We ran r2SCAN+rVV10 on ZnO(10-10)/CdGeAs2(100) and found that its interfacial work of separation is 1.04 J m-2, its closest atomic contact across the interface is 1.78 Å and its interface dipole is 0.40 eV.
When B6As(10-11)/c-BN(110) is calculated with r2SCAN+rVV10, the interfacial work of separation is 1.58 J m-2, the closest atomic contact across the interface is 1.59 Å and the interface dipole is -0.178 eV.
We ran r2SCAN+rVV10 on In(110)/Ti5Se4(110) and found that its interfacial work of separation is 0.960 J m-2, its closest atomic contact across the interface is 3.02 Å and its junction contact potential is 0.559 eV.
When RbDyS2(0001)/Ta3N5(001) is calculated with r2SCAN+rVV10, the interfacial work of separation is 0.257 J m-2, the closest atomic contact across the interface is 3.27 Å and the interface dipole is -1.68 eV.
When CaF2(110)/MgSc2S4(110) is calculated with r2SCAN+rVV10, the interfacial work of separation is 0.614 J m-2, the closest atomic contact across the interface is 1.98 Å and the interface dipole is -1.67 eV.
When Fm-3m LiF(100) on P312 SrGeTeO6(11-20) is calculated with r2SCAN+rVV10, the interfacial work of separation is 0.674 J m-2, the closest atomic contact across the interface is 1.86 Å and the interface dipole is -1.29 eV.
We ran r2SCAN+rVV10 on AlF3(01-12)/hexagonal CdS(11-20) and found that its interfacial work of separation is 0.934 J m-2, its closest atomic contact across the interface is 2.25 Å and its interface dipole is 1.97 eV.
When WN(10-10)/V(110) is calculated with r2SCAN+rVV10, the interfacial work of separation is 5.17 J m-2, the closest atomic contact across the interface is 1.88 Å and the junction contact potential is 0.262 eV.
We ran r2SCAN+rVV10 on PtS2(0001)/Bi2Se3(0001) and found that its interfacial work of separation is 0.253 J m-2, its closest atomic contact across the interface is 3.32 Å and its interface dipole is 0.0897 eV.
When NaBr(110)/La2O2Te(103) is calculated with r2SCAN+rVV10, the interfacial work of separation is 0.580 J m-2, the closest atomic contact across the interface is 2.34 Å and the interface dipole is -0.162 eV.
We ran r2SCAN+rVV10 on NiS(10-11)/Ag3Sn(001) and found that its interfacial work of separation is 1.20 J m-2, its closest atomic contact across the interface is 2.51 Å and its junction contact potential is 1.08 eV.
When PrHg(110)/CaSc2O4(100) is calculated with r2SCAN+rVV10 (remark: this method failed a lab check: work of separation), the interfacial work of separation is 1.16 J m-2.